Simulation summary

Formula  Symmetry  Case  Theory  Remark  Seebeck coefficient (1e+18 cm⁻³ doping, 600 K) [μV K⁻¹]  Seebeck coefficient (1e+19 cm⁻³ doping, 600 K) [μV K⁻¹]  Seebeck coefficient (1e+20 cm⁻³ doping, 600 K) [μV K⁻¹]  Seebeck coefficient (1e+21 cm⁻³ doping, 600 K) [μV K⁻¹]
Sn2Sb2Te4S  P-3m1  free holes  r2SCAN+SOC  The undoped crystal's own electrons and holes change the coefficient by 10 μV/K or more up to 10¹⁸ per cm³ at 300 K, up to 10¹⁹ at 600 K and up to 10²⁰ at 900 K, and the second set's often at heavier doping and lower temperature too. Those values hang on the gap, and on giving electrons and holes the same relaxation time. r2SCAN usually makes a gap too narrow. HSE06 gives these bands a gap of 0.11 eV  94  246  187  67
TlBa2(OH)7  C2/c  free holes  HSE06+SOC  The holes are so heavy that they may hop rather than move in bands, which the calculation assumes  760  561  363  163